DFT results

We ran r2SCAN on Y6Rh5Ga (Immm) and found that its bulk elastic modulus is 107 GPa. We ran r2SCAN+rVV10 on C28H34 (P-1) and found that its bulk elastic modulus is 12 GPa. We ran r2SCAN on Ti2Rh3 (I4/mmm) and found that its bulk elastic modulus is 205 GPa. We ran r2SCAN on HfMnB4 (Pbam) and found that its bulk elastic modulus is 242 GPa. When Co2RhPd2 (I4/mmm) is calculated with r2SCAN, the bulk elastic modulus is 198 GPa. When CrFe2 (P-3m1) is calculated with r2SCAN, the bulk elastic modulus is 192 GPa. When Ba2CuAu4Ge3 (P-4m2) is calculated with r2SCAN, the bulk elastic modulus is 75 GPa. When LaZn5 (P6/mmm) is calculated with r2SCAN+rVV10, the bulk elastic modulus is 85 GPa. We ran MACE-MPA-0 (machine-learned potential) on SrTaB4 (P6/mmm) and found that its bulk elastic modulus is 183 GPa. We ran SevenNet-0 (machine-learned potential) on Hg3ZnS3Te (Pm) and found that its bulk elastic modulus is 45 GPa. We ran r2SCAN on HfZrFe2 (Fm-3m) and found that its bulk elastic modulus is 139 GPa. We ran MACE-MPA-0 (machine-learned potential) on LaZrCo2Si2 (P-3m1) and found that its bulk elastic modulus is 116 GPa. When LaYGe2 (Amm2) is calculated with PBEsol, the bulk elastic modulus is 77 GPa. When BaMg2ZnSe4 (Cmcm) is calculated with r2SCAN+rVV10, the bulk elastic modulus is 54 GPa. When molybdenum hemicarbide (Mo2C) (R-3m) is calculated with r2SCAN, the bulk elastic modulus is 287 GPa. Experiment gives Mo2C (phase not stated) a bulk modulus of 307 GPa. When MnCr5 (Cmmm) is calculated with PET-OMat-S (machine-learned potential), the bulk elastic modulus is 181 GPa. We ran r2SCAN on Pt2InBi (P-6m2) and found that its bulk elastic modulus is 126 GPa. We ran r2SCAN on CaHf2Rh3 (P4/mmm) and found that its bulk elastic modulus is 121 GPa. We ran PBEsol on CSi9 (I-4) and found that its bulk elastic modulus is 109 GPa. When CaLaCr2O6 (Pmn21) is calculated with r2SCAN+U, the bulk elastic modulus is 191 GPa. We ran r2SCAN on La2Si3 (Cmcm) and found that its bulk elastic modulus is 79 GPa. We ran r2SCAN on WPt5 (Cmmm) and found that its bulk elastic modulus is 276 GPa. When Cs2PtBrCl5 (I4mm) is calculated with r2SCAN+rVV10, the bulk elastic modulus is 16 GPa. When MnTeS2 (P2/m) is calculated with r2SCAN+rVV10, the bulk elastic modulus is 26 GPa.